Formula, Symmetry, System, Method, Remark, Result
TiV2Co6Sn3, Immm, pressure: 8 GPa, r2SCAN meta-GGA, -, net moment 0.67 μB/atom
MnGaAlSe4, I-4, -, r2SCAN+rVV10 shifted to the HSE06 gap, -, refractive index at long wavelengths 2.44; electronic permittivity 5.93; refractive index at 589 nm 2.58; birefringence at long wavelengths 0.010; birefringence at 589 nm 0.012; Abbe number 12
rubidium hexafluorozirconate, P-3m1, -, r2SCAN meta-GGA, -, electron mass (in the ab plane) 13 m_e; electron mass (along c) 4.1 m_e
Zr3Bi2, R-3m, -, OFR2, -, energy of formation -0.32 eV/atom
Ag6CdAl, P4/mmm, -, r2SCAN+SOC, -, calculated band gap 0.00 eV
Ca3AsP, P21/c, for T = 300 K, r2SCAN+rVV10, -, frequency below which heat is carried (50%) 49 cm-1; frequency below which heat is carried (90%) 170 cm-1
CuS2C2O6F6, P-1, "2D form, 2 monolayers", MACE-MPA-0+D3(BJ) (machine-learned potential), -, cleavage energy 0.12 J/m2
P21/c MoO2(010) on Pnma SnSe(100), -, -, r2SCAN+rVV10 with HSE06 band edges, this method failed a lab check: a barrier's change between two metals on one substrate, electron barrier 1.01 eV; hole barrier -0.0239 eV
CoCrS3, P21/m, -, r2SCAN meta-GGA, -, shear modulus 48.4 GPa; Young's modulus 120 GPa; Poisson ratio 0.24; density 4.22 g/cm³; hydrostatic bulk modulus 72.7 GPa; universal anisotropy index 0.85
Pd4InSb, Pnma, -, r2SCAN meta-GGA, -, "electrons per atom (filled shells, Sb 5s) 1.6; band centre from the Fermi level (filled shells, Sb 5s) -10.26 eV; electrons per atom (filled shells, Sb 5p) 3.2; band centre from the Fermi level (filled shells, Sb 5p) -4.56 eV"
CsKPtF6, P-31c, -, r2SCAN shifted to the HSE06 gap with spin–orbit coupling, -, onset of direct absorption at 1 per μm 7.28 eV; calculated onset above band gap 2.45 eV; onset of direct absorption at 10 per μm 7.68 eV; direct absorption at 589 nm 0.00 per μm; efficiency of an ideal solar cell 0.5 μm thick by direct absorption 0.0 %
V12Sn3P, Pmmm, -, r2SCAN meta-GGA, -, "electrons per atom (filled shells, V 3d) 4.0; band centre from the Fermi level (filled shells, V 3d) -1.50 eV; electrons per atom (filled shells, Sn 5s) 1.3; band centre from the Fermi level (filled shells, Sn 5s) -8.67 eV; electrons per atom (filled shells, Sn 5p) 3.3; band centre from the Fermi level (filled shells, Sn 5p) -3.46 eV"
Sr2Pd4AgSn3, P-4m2, -, r2SCAN meta-GGA, -, bulk modulus 81 GPa
YAlTe3, Ama2, -, r2SCAN+rVV10, -, energy above hull 38 meV/atom; cohesive energy 4.19 eV/atom; density 4.58 g/cm³; formation energy with spin-orbit coupling -1.058 eV/atom
Sr3Sn2Si2, Immm, -, r2SCAN meta-GGA, -, mean Bader charge (Sr) 1.32 e; mean Bader charge (Sn) -1.08 e; mean Bader charge (Si) -0.90 e
Zr3Ti2NbN6, P3m1, -, DFT (PBEsol), -, bulk modulus 285 GPa